{"formula": "orthorhombic La3Ni2Rh2Si4", "sg": "#71", "xc": "DFT-r2SCAN", "ΔE_hull [meV per atom]": 49, "cohesive energy (E_coh) [eV atom⁻¹]": 5.49, "density of states at the Fermi level [per eV per atom]": 0.65, "bare linear specific-heat coefficient γ_b [mJ/(mol K²)]": 16.7, "D_calc [g/cm3]": 6.75}
{"formula": "orthorhombic Hf2MnCo2", "sg": "#71", "xc": "DFT-r2SCAN", "ΔE_hull [meV per atom]": 107, "cohesive energy (E_coh) [eV atom⁻¹]": 5.33, "density of states at the Fermi level [per eV per atom]": 0.67, "bare linear specific-heat coefficient γ_b [mJ/(mol K²)]": 7.85, "D_calc [g/cm3]": 11.37, "formation enthalpy with spin-orbit coupling [eV atom⁻¹]": -0.251}